In3TeS2Cl3 in No. 36 by r2SCAN+rVV10 → atomic volume 28.1 A^3/atom
LaYCuZn in No. 99 by DFT-r2SCAN → reflectance at 450 nm 57 %, reflectance at 550 nm 50 %, reflectance at 633 nm 51 %, reflectance at 650 nm 52 %
Ba2Sr3Nb10O30 in No. 1 by DFT-r2SCAN → number of 5p electrons per barium atom in filled states 5.9, VBM-referenced center of mass of the occupied Ba 5p partial DOS -10.88 eV, number of 4d electrons per niobium atom in filled states 2.5, VBM-referenced center of mass of the occupied Nb 4d partial DOS -3.85 eV, number of 2p electrons per oxygen atom in filled states 4.9, VBM-referenced center of mass of the occupied O 2p partial DOS -2.42 eV
Cs2Ba3Cu2Sb2S10 in No. 12, v(Ba), on the 2a site, fractional coordinates 0, 0, 0 by DFT-HSE06 → (-2/-3) level relative to the valence band maximum 2.19 eV, (-2/-3) level's depth below the conduction band minimum 0.23 eV
BaCaSn3 in No. 63 by DFT-r2SCAN → plasma energy ħω_p 2.89 eV, r.m.s. Fermi speed 5.84 ×10⁵ m/s, product of resistivity and mean free path 36.2 ×10⁻¹⁶ Ω m², plasma frequency along the direction where it is lowest 1.69 eV, plasma frequency along the direction where it is highest 3.51 eV, resistivity–mean free path product along the best axis 25.4 ×10⁻¹⁶ Ω m²
Zn4SSe2Te in No. 121, -3% [001] uniaxial strain, lateral dimensions fixed by DFT-PBEsol → lowest zone-centre optic mode frequency (negative when imaginary) 63.55 cm-1, ⟨ε∞⟩ 7.552, polarization-averaged long-wavelength refractive index 2.748
BaSrHfS4 in No. 65, biaxially strained by +0.5% in the (001) plane by DFT-HSE06 → computed band-gap energy 1.54 eV
FeZn2(110) surface in No. 139, film thickness 7.3 Å by DFT (LDA) → E_vac − EF 3.81 eV
cubic SiGe (110)/cubic TbNiSb (110) interface by r2SCAN+rVV10 with HSE06 band edges (remark: 4f levels left out) → valence-band offset (SiGe minus TbNiSb) 0.09 eV, conduction-band offset (SiGe minus TbNiSb) 0.65 eV
C5H5BClNO2 in No. 14 by DFT-HSE06 → computed smallest direct band-gap energy Eg,dir 4.96 eV, computed Eg (with SOC) 4.92 eV
Co2FeAl in Fm-3m, -1.5% uniaxial strain along [111] by DFT-HSE06 → atomic volume 11.4 A^3/atom
Tm2Au2In in P4/mbm, (110) surface, ending in half a plane of In over Tm by DFT-r2SCAN → surface energy per unit area 1.30 J/m2
TaTiN in No. 129 by LAK → computed band-gap energy 0.00 eV
NiPt(CN)6 in No. 225 by r2SCAN and HSE06 → total (electronic + ionic) dielectric constant 2.7
NiOsF6 in R-3 by r2SCAN+U → mean Bader basin volume V_Bader of Ni 8.7 Å³, mean Bader basin volume V_Bader of Os 11.8 Å³, mean Bader basin volume V_Bader of F 13.0 Å³
Zr6N5 in P4/mmm by DFT-r2SCAN → net magnetic moment μ 0.00 μB per atom